At the MACE-MPA-0 (machine-learned potential) level, VWHf$_2$C$_4$ in R$\bar{3}$m shows a volume of the conventional unit cell (hexagonal axes, Z = 3) of 263.4 Å³.
At the PBEsol level, Li$_6$Os$_8$Rh$_7$ in P$\bar{3}$m1 shows a conventional cell volume (21 atoms) of 284.8 Å³ and a volume per atom of 13.56 Å³.
According to PBEsol, Hf$_4$Ti$_2$CN$_5$ in P$\bar{3}$m1 has a volume of the conventional unit cell (12 atoms) of 130.2 Å³.
At the PBEsol level, Hf$_2$TiN$_3$ in I4/mmm shows a unit cell volume (12 atoms) of 129.4 Å³.